DFT results

SiBr$_3$At in #31 | rev-vdW-DF2 | volume of the unit cell (Z = 2) 371.0 Å³
LiPt$_3$ in #221 | r2SCAN | volume of the unit cell (Z = 1) 57.08 Å³
Sn2PbGeSe8 in P2/m | rVV10 | volume of the unit cell (12 atoms) 309.5 Å³ | volume per atom 25.79 Å³
ZrTaAlC in #187 | LDA | volume of the unit cell (16 atoms) 241.3 Å³ | volume per atom 15.08 Å³
V6WMo in P4/mmm | r2SCAN | volume of the unit cell (8 atoms) 110.7 Å³
Hf$_4$WC$_5$ in #166 | PBE | volume of the unit cell (hexagonal axes) 355.7 Å³ | number of formula units Z 3
Bi2Sb2AsP3 in Cm | r2SCAN | volume of the unit cell 414.1 Å³ | number of formula units Z 2
rock-salt hafnium carbide | r2SCAN-L | volume of the unit cell (8 atoms) 100.6 Å³